Simulation summary

r2SCAN+rVV10 run on non-crystalline B0.76N0.24 (2.393 g/cm3) (remark: a learned potential made the glass) finished: harmonic phonon specific heat at 500 K = 1.54 J/g·K, harmonic phonon specific heat at 600 K = 1.69 J/g·K
r2SCAN+rVV10 run on AgGaSe2 (101) on top of AlInAs2 (100) [zincblende (110)] finished: work per unit area to separate the interface into two free surfaces = 0.690 J/m2, shortest interatomic distance across the interface = 2.42 angstrom, interface dipole barrier = 0.220 eV